Calculated properties

formula  symmetry  method  result
NaVF4  P2_1/c  r²SCAN+U  average vibrational frequency of the sodium atoms 188 cm^-1; average vibrational frequency of the vanadium atoms 325 cm^-1; average vibrational frequency of the fluorine atoms 296 cm^-1
HgC4N3H5Cl2  P2_1/m  r²SCAN+rVV10  average vibrational frequency of the mercury atoms 65 cm^-1; average vibrational frequency of the carbon atoms 876 cm^-1; average vibrational frequency of the nitrogen atoms 688 cm^-1; average vibrational frequency of the hydrogen atoms 1681 cm^-1; average vibrational frequency of the chlorine atoms 151 cm^-1
tetragonal BaNi2As2  -  r2SCAN meta-GGA  average vibrational frequency of the barium atoms 81 cm^-1; average vibrational frequency of the nickel atoms 156 cm^-1; average vibrational frequency of the arsenic atoms 158 cm^-1
olivine-type CaYGaO4  -  r2SCAN meta-GGA  average vibrational frequency of the calcium atoms 241 cm^-1; average vibrational frequency of the yttrium atoms 184 cm^-1; average vibrational frequency of the gallium atoms 250 cm^-1; average vibrational frequency of the oxygen atoms 422 cm^-1
CrAu4  I4/m  r2SCAN meta-GGA  average vibrational frequency of the chromium atoms 165 cm^-1; average vibrational frequency of the gold atoms 89 cm^-1
YCoB2  Pnma  r2SCAN meta-GGA  average vibrational frequency of the yttrium atoms 184 cm^-1; average vibrational frequency of the cobalt atoms 206 cm^-1; average vibrational frequency of the boron atoms 575 cm^-1
MgNiO2  R-3m  r²SCAN+U  average vibrational frequency of the magnesium atoms 346 cm^-1; average vibrational frequency of the nickel atoms 231 cm^-1; average vibrational frequency of the oxygen atoms 438 cm^-1
Sr3FeN3  P6_3/m  r2SCAN meta-GGA  average phonon frequency ⟨ω⟩ 271 cm^-1; Debye temperature from the mean phonon frequency 519 K; largest gap in the vibrational density of states (VDOS) 214 cm^-1; zero-point energy 50.3 meV/atom; specific heat c_v at 298 K 0.408 kJ/(kg K)
YCr2Si2  I4/mmm  r2SCAN meta-GGA  average vibrational frequency of the yttrium atoms 150 cm^-1; average vibrational frequency of the chromium atoms 210 cm^-1; average vibrational frequency of the silicon atoms 308 cm^-1
BaMn3(PO4)3  Imma  r²SCAN+U  average vibrational frequency of the barium atoms 102 cm^-1; average vibrational frequency of the manganese atoms 214 cm^-1; average vibrational frequency of the phosphorus atoms 629 cm^-1; average vibrational frequency of the oxygen atoms 493 cm^-1
lithium sodalite (Li4Al3Si3O12Cl)  -  r2SCAN meta-GGA  average vibrational frequency of the lithium atoms 338 cm^-1; average vibrational frequency of the aluminum atoms 492 cm^-1; average vibrational frequency of the silicon atoms 600 cm^-1; average vibrational frequency of the oxygen atoms 527 cm^-1; average vibrational frequency of the chlorine atoms 112 cm^-1
C5H5Cs  Pnma  r²SCAN+rVV10  average vibrational frequency of the cesium atoms 61 cm^-1; average vibrational frequency of the carbon atoms 797 cm^-1; average vibrational frequency of the hydrogen atoms 1590 cm^-1